DFT results

- RbTaOBr4 (C2): MVS (remark: doubtful) conduction-band effective mass 1.62 mₑ
- Cs2K2HgSb2 (R-3m): r2SCAN+rVV10 conduction-band effective mass 0.31 mₑ